Simulation summary

Crystal & Space group & Theory & Result \\
\hline
magnesium tetraborate & Cmcm & r2SCAN & second-order elastic constant C$_{11}$ 454 GPa; second-order elastic constant C$_{12}$ 150 GPa; second-order elastic constant C$_{13}$ 114 GPa; second-order elastic constant C$_{22}$ 353 GPa; second-order elastic constant C$_{23}$ 114 GPa; second-order elastic constant C$_{33}$ 439 GPa \\
Sr$_2$BaTe$_3$ & P$\bar{3}$m1 & r2SCAN+rVV10 shifted to the HSE06 gap & long-wavelength index of refraction 2.33; ion-clamped dielectric constant 5.41; index of refraction at 589 nm 2.51; long-wavelength Δn 0.005; birefringence value (Δn) at λ = 589 nm 0.008; threshold energy for direct absorption of 1 per micrometer 3.01 eV \\